Computed values

Task: estimate the r²SCAN+rVV10 result for the ZrRu(110) [Pm3̄m]/CaTiSiO₅(100) [P2₁/c] interface.
Answer: smallest cross-interface atomic separation 2.08 Å and interfacial dipole energy 0.372 eV

Q: What does r²SCAN+rVV10 give for the Ag(110) [Fm3̄m]/BeTe(110) [F4̄3m] interface?
A: The smallest cross-interface atomic separation is 2.45 Å and the interfacial dipole energy is -0.23 eV.

Q: What does r²SCAN+rVV10 give for the ThN(100) [Fm3̄m]/Mg₄Nb₂O₉(0001) [P3̄c1] interface?
A: The smallest cross-interface atomic separation is 2.17 Å and the interfacial dipole energy is 0.15 eV.

Task: estimate the r²SCAN+rVV10 result for Pmmn Cu3Al(100) on P21/m TiS3(001).
Answer: smallest cross-interface atomic separation 2.28 Å and interfacial dipole energy -0.04 eV